DFT results

Within r2SCAN, HfTiSi2 (P21/m, #11) is found to have a states at the Fermi level per eV per atom of its element (Hf 5d) of 0.28, a states at the Fermi level per eV per atom of its element (Ti 3d) of 0.46 and a states at the Fermi level per eV per atom of its element (Si 3p) of 0.049.